Calculations on Hf2Pd2GaSb (space group #122) (calculated at 600 K) with r2SCAN yield a phononic part of the thermal conductivity of 4.8 W/mK, a lattice thermal conductivity κ_pure of isotopically pure material of 4.8 W/mK, a lattice thermal conductivity of a polycrystal with 100 nm grains of 3.1 W/mK, a thermal diffusivity of the lattice of 2.4 mm²/s, an isochoric heat capacity per unit volume of 2.03 MJ/(m³ K) and a heat-capacity-weighted anharmonic linewidth-to-frequency ratio in percent of 1.3.